Calculated properties

PET-MAD-S 1.6+D3(BJ) (machine-learned potential) run on C8H4Cl2N2 (C2/c) (remark: without LO-TO splitting) finished: ω_max(Γ) = 3193 cm^-1
r2SCAN with HSE06 band edges run on Li3HoSb2 (P-3m1), Li-on-Ho antisite defect (remark: further charges may be stable; 4f levels left out) finished: (0/-1) defect level above the top of the valence band = 0.01 eV, (0/-1) defect level below the bottom of the conduction band = 0.13 eV, (-1/-2) defect level above the top of the valence band = 0.02 eV, (-1/-2) defect level below the bottom of the conduction band = 0.12 eV
r2SCAN+U run on NiAsO2 (P1) finished: distance between the nearest arsenic and oxygen atoms = 1.75 angstrom, distance between the nearest nickel and oxygen atoms = 1.99 angstrom
r2SCAN+rVV10 run on orthorhombic SrZrO3 (010)/orthorhombic SrSnO3 (010) interface finished: W_sep = 3.17 J/m², minimum distance across the interface d_min = 2.05 angstrom, interface dipole Δ = -1.97 eV
HSE06 with spin–orbit coupling run on Li3RhH4 (Cmcm) finished: undoped electrical conductivity over relaxation time at 600 K = 0.0017 ×10¹⁸ per Ω m s, undoped electrical conductivity over relaxation time at 900 K = 0.073 ×10¹⁸ per Ω m s
r²SCAN run on GeSiS4 (I-4) finished: distance to the convex hull = 9 meV/atom, cohesive energy E_c = 3.97 eV/atom, calculated density = 2.72 g/cm3
r²SCAN run on Ca4CuP3 (P63/mmc) finished: B/G = 1.75, longitudinal elastic wave velocity (v_l) = 5.70 km s⁻¹, v_t = 3.25 km s⁻¹, average speed of sound = 3.61 km s⁻¹, Debye temperature = 376 K, minimum lattice thermal conductivity = 0.83 W m⁻¹ K⁻¹
r2SCAN+rVV10 run on cubic Ar (100)/cubic FeS2 (100) interface finished: W_sep = 0.213 J/m², minimum distance across the interface d_min = 3.23 angstrom, interface dipole Δ = -0.599 eV
r2SCAN+rVV10 run on Cs3OBr (P63/mmc) finished: V/N = 36.0 Å3/atom
r2SCAN with spin–orbit coupling run on CaPb3 (Pm-3m), holes in the valence band (remark: The undoped crystal's own electrons and holes change the coefficient by 10 μV/K or more up to 10²⁰ per cm³ at 300 K, up to 10²¹ at 600 K and up to 10²¹ at 900 K, and the second set's often at heavier doping and lower temperature too. Those values, of which some even have their sign reversed, hang on the overlap, and on giving electrons and holes the same relaxation time. r2SCAN can close a real gap. HSE06 gives these bands no gap) finished: Seebeck coefficient at 600 K and a carrier concentration of 1e+18 cm⁻³ = -27 μV K⁻¹, Seebeck coefficient at 600 K and a carrier concentration of 1e+19 cm⁻³ = -27 μV K⁻¹, Seebeck coefficient at 600 K and a carrier concentration of 1e+20 cm⁻³ = -24 μV K⁻¹, Seebeck coefficient at 600 K and a carrier concentration of 1e+21 cm⁻³ = 14 μV K⁻¹
r2SCAN+U+rVV10 run on BaCu(CO3)F2 (Pbcm) (remark: the magnetic order is undecided) finished: largest site-resolved magnetic moment = 0.75 μB, spontaneous magnetization = 0.12 T, FM stabilisation energy against the most favourable competing order = 0.0 meV per magnetic atom
r2SCAN with HSE06 band edges run on Pb4Zr3TiO12 (P1), interstitial H atom finished: (+1/-1) defect level above the top of the valence band = 3.15 eV, (+1/-1) defect level below the bottom of the conduction band = 0.82 eV